Computed values

RhIr2Nb (Cmcm, #63) / MACE-MPA-0 (machine-learned potential) / cell volume: 239.8 Å³ / number of atoms in the cell: 16
Co2Rh3Ca2B4 (Fmmm, #69) / r2SCAN+rVV10 / unit-cell volume: 550.3 Å³ / number of atoms in the cell: 44
Ti5VRh6 (P4/mmm) / r2SCAN / volume of the conventional unit cell: 175.4 Å³ / number of formula units Z: 1
CuKH3 (P6_3/mmc, #194) / HSE06 / cell volume: 131.8 Å³ / number of formula units Z: 2
Mo2SSe3 (P2/m, #10) / PET-OMat-S+D3(BJ) (machine-learned potential) / cell volume V: 230.0 Å³ / number of formula units Z: 2
VTe2 (Pa-3) / MACE-MPA-0 (machine-learned potential) / unit cell volume (12 atoms): 306.7 Å³
fluorite-type CoSi2 (Fm-3m, #225) / PW91 / cell volume (12 atoms): 155.2 Å³
ZnAg2MgSr (C2, #5) / PBEsol / volume of the conventional unit cell: 222.7 Å³ / number of atoms in the cell: 10
SnAgN (P6_3mc, #186) / PBE / unit cell volume (Z = 2): 101.6 Å³
HfZr3Si8 (Pm) / PET-MAD-S 1.6 (machine-learned potential) / unit cell volume: 198.9 Å³ / number of atoms in the cell: 12
ZnFe4Y (F-43m, #216) / r2SCAN / conventional cell volume (24 atoms): 357.1 Å³
NaKGe2As2 (P3m1, #156) / r2SCAN / conventional cell volume (6 atoms): 151.5 Å³